Calculated properties

1. Ba2P (barium phosphide) in No. 141: HSE lowest optical phonon frequency at Γ (imaginary shown as negative) 44.00 cm-1
2. Sr4Te3 (strontium telluride) in No. 166, +2% [11-20] uniaxial strain: PET-MAD-S 1.6 (machine-learned potential) lowest optical phonon frequency at Γ (imaginary shown as negative) 35.93 cm-1
3. ordered Hg0.375Mg0.625S0.625Se0.375 in No. 156: PET-MAD-S 1.6 (machine-learned potential) lowest optical phonon frequency at Γ (imaginary shown as negative) 16.45 cm-1
4. Ag2PbSnS2Se2 in C2: GGA-PBEsol lowest optical phonon frequency at Γ (imaginary shown as negative) 30.18 cm-1
5. ZrPtRuZn intermetallic in No. 216: GGA-PBEsol lowest optical phonon frequency at Γ (imaginary shown as negative) 156.0 cm-1
6. Mo4Ir3Pt intermetallic in No. 42: SevenNet-l3i5 (machine-learned potential) lowest optical phonon frequency at Γ (imaginary shown as negative) 64.19 cm-1
7. Hf3SiC in No. 63: GGA-PBEsol lowest optical phonon frequency at Γ (imaginary shown as negative) 94.28 cm-1
8. Ca2AgPt3 intermetallic in No. 166: r²SCAN lowest optical phonon frequency at Γ (imaginary shown as negative) 62.62 cm-1
9. Pd2PtSn intermetallic in No. 123, -4.5% biaxial strain parallel to (001): HISS lowest optical phonon frequency at Γ (imaginary shown as negative) 78.24 cm-1
10. MoP in Cmcm, on the lattice of CrP: SevenNet-l3i5 (machine-learned potential) lowest optical phonon frequency at Γ (imaginary shown as negative) 93.30 cm-1
11. WNbSiC3 in No. 156, -0.8% biaxial strain parallel to (10-10): PET-OMat-S (machine-learned potential) lowest optical phonon frequency at Γ (imaginary shown as negative) 61.31 cm-1
12. CaSO4 in Cmcm: GGA-PBEsol lowest optical phonon frequency at Γ (imaginary shown as negative) -37.27 cm-1